HSE06@PBE run on Na2TeBr6 in Fm-3m finished: calculated minimum direct band gap = 2.799 eV
LDA run on FeC4O4 in Ibam finished: calculated minimum direct band gap = 2.123 eV
N12-SX run on Tl2ZrBr6, (001) slab, thickness t ≈ 12 Å (ordered-cell indices), Cl substitution at the outermost Br sites finished: calculated minimum direct band gap = 3.784 eV
LC-ωPBE run on KLaGe2O6 in Imm2 (remark: doubtful) finished: calculated minimum direct band gap = 7.834 eV
r2SCAN run on BiGaCl6 in R-3 finished: calculated minimum direct band gap = 3.184 eV
PBEsol run on AlBNAs in R3m finished: calculated minimum direct band gap = 0.555 eV
HSE06 run on Pb6S3SeTe2 in C2/m, +3.6% shear strain between [010] and [100] finished: calculated minimum direct band gap = 0.894 eV, strain energy = 5.818 meV/atom, shear stress = 1.753 GPa
DD-r2SCANH run on MgCN2 in R-3m finished: calculated minimum direct band gap = 7.240 eV